First-principles data

We ran r²SCAN on ZrTi5N4 [C2/m] and found that its E_hull is 85 meV per atom, its cohesive energy (E_coh) is 6.41 eV atom⁻¹, its electronic DOS g(EF) is 0.50 per eV per atom, its γ_band is 11.8 mJ/(mol K²) and its density ρ is 5.39 g/cm³. We ran r²SCAN on Sc2Mg2CuAu2Zn [P-4m2] and found that its E_hull is 17 meV per atom, its cohesive energy (E_coh) is 3.50 eV atom⁻¹, its electronic DOS g(EF) is 0.52 per eV per atom, its γ_band is 9.92 mJ/(mol K²), its density ρ is 7.82 g/cm³ and its formation energy with SOC is -0.552 eV atom⁻¹.